DFT results

| Compound | Space group | Method | Result |
|---|---|---|---|
| tetragonal Zr₅Co₂Pd | I4/mcm, no. 140 | DFT (r2SCAN) | electric field gradient Vzz at Co -2.74 ×10²¹ V/m²; asymmetry parameter η of the Co EFG tensor 0.99; abs(CQ) for Co 27.9 MHz; max. NQR freq. (Co) 5.35 MHz; electric field gradient Vzz at Pd 7.34 ×10²¹ V/m²; asymmetry parameter η of the Pd EFG tensor 0.01 |
| monoclinic Mg₄GeSe₆ | Cc, no. 9 | r2SCAN+rVV10 | electric field gradient Vzz at Ge -2.09 ×10²¹ V/m²; asymmetry parameter η of the Ge EFG tensor 0.90; abs(CQ) for Ge 9.92 MHz; max. NQR freq. (Ge) 1.54 MHz |
| Na3Li2SbO5 | C2/m | DFT (r2SCAN) | electric field gradient Vzz at Li 0.121 ×10²¹ V/m²; asymmetry parameter η of the Li EFG tensor 0.09; abs(CQ) for Li 0.117 MHz; max. NQR freq. (Li) 0.059 MHz; electric field gradient Vzz at Sb 23.1 ×10²¹ V/m²; asymmetry parameter η of the Sb EFG tensor 0.07 |
| tetragonal Mn₂MoAl | P4/mmm, no. 123 | DFT (r2SCAN) | electric field gradient Vzz at Mn -0.86 ×10²¹ V/m²; asymmetry parameter η of the Mn EFG tensor 0.00; abs(CQ) for Mn 6.86 MHz; max. NQR freq. (Mn) 2.06 MHz; electric field gradient Vzz at Mo 3.82 ×10²¹ V/m²; asymmetry parameter η of the Mo EFG tensor 0.00 |
| triclinic C₈H₁₄AgNO₅S | P-1, no. 2 | r2SCAN+rVV10 | electric field gradient Vzz at S -1.01 ×10²¹ V/m²; asymmetry parameter η of the S EFG tensor 0.36; abs(CQ) for S 1.69 MHz; max. NQR freq. (S) 0.865 MHz |
| MgZn2BeO4 | I-42m | DFT (r2SCAN) | electric field gradient Vzz at Mg 2.00 ×10²¹ V/m²; asymmetry parameter η of the Mg EFG tensor 0.00; abs(CQ) for Mg 9.63 MHz; max. NQR freq. (Mg) 2.89 MHz; electric field gradient Vzz at Zn -1.85 ×10²¹ V/m²; asymmetry parameter η of the Zn EFG tensor 0.00 |
| monoclinic Ti₄NbCo | C2/m, no. 12 | DFT (r2SCAN) | electric field gradient Vzz at Nb 4.40 ×10²¹ V/m²; asymmetry parameter η of the Nb EFG tensor 0.15; abs(CQ) for Nb 34.1 MHz; max. NQR freq. (Nb) 5.67 MHz; electric field gradient Vzz at Co 1.85 ×10²¹ V/m²; asymmetry parameter η of the Co EFG tensor 0.71 |
| monoclinic Sc₆PS₃ | P2₁/m, no. 11 | DFT (r2SCAN) | electric field gradient Vzz at P 2.71 ×10²¹ V/m²; asymmetry parameter η of the P EFG tensor 0.90 |
| trigonal AgCrIrO₆ | P-31c, no. 163 | DFT (r2SCAN) | electric field gradient Vzz at Ag 5.53 ×10²¹ V/m²; electric field gradient Vzz at Cr 1.55 ×10²¹ V/m²; abs(CQ) for Cr 5.62 MHz; max. NQR freq. (Cr) 2.88 MHz |
| C6H6N2O | P21/c | r2SCAN+rVV10 | electric field gradient Vzz at O -13.7 ×10²¹ V/m²; asymmetry parameter η of the O EFG tensor 0.53; abs(CQ) for O 8.46 MHz; max. NQR freq. (O) 2.42 MHz |
| monoclinic Mn₂HfTe₄ | C2/m, no. 12 | r2SCAN+rVV10 | electric field gradient Vzz at Mn -1.70 ×10²¹ V/m²; asymmetry parameter η of the Mn EFG tensor 0.67; abs(CQ) for Mn 13.6 MHz; max. NQR freq. (Mn) 3.79 MHz; electric field gradient Vzz at Hf 8.42 ×10²¹ V/m²; asymmetry parameter η of the Hf EFG tensor 0.70 |
| orthorhombic Ba₂Pd₂Ag | Immm, no. 71 | DFT (r2SCAN) | electric field gradient Vzz at Ba 7.98 ×10²¹ V/m²; asymmetry parameter η of the Ba EFG tensor 0.55; abs(CQ) for Ba 45.6 MHz; max. NQR freq. (Ba) 23.9 MHz; electric field gradient Vzz at Pd 13.1 ×10²¹ V/m²; asymmetry parameter η of the Pd EFG tensor 0.62 |